First-principles data

Compound  Space group  Case  Method  Electron effective mass [mₑ]
C28H28CdCl2N8  P-1  -  r2SCAN+rVV10  3.60
C10H8N2  No. 14  at 4.5 GPa  rVV10  3.32
Cs3Rb4NaCl8  No. 166  -  r2SCAN+rVV10  0.45
BaAuP  No. 198  -  r2SCAN+rVV10  0.52
C10H12Cl4CoN2  No. 2  -  r2SCAN+rVV10  14.00
NH4MnCl3  No. 14  -  r2SCAN+U+rVV10  8.60
Y3WO6(BO3)  No. 173  -  DFT (r2SCAN)  2.80
KTlI2  No. 166  -  DFT (r2SCAN)  0.43
PbMgS2  No. 156  at 2 GPa  DFT (r2SCAN)  0.52
RbLiH2Br2Cl2  No. 5  -1.2% uniaxial strain along [010]  hybrid DFT (HSE06)  0.44
La2OSe2  No. 62  -  r2SCAN+rVV10  0.65
Rb4La3PuO8  No. 166  -  DFT (r2SCAN)  0.97
K2Mg3H8  No. 12  -  DFT (r2SCAN)  0.56
LiNiN  No. 26  -  DFT (r2SCAN)  0.48
BaCa(O2)2  No. 2  -  DFT (r2SCAN)  0.69
Tl3USn2Se6  No. 12  -  r2SCAN+rVV10  6.40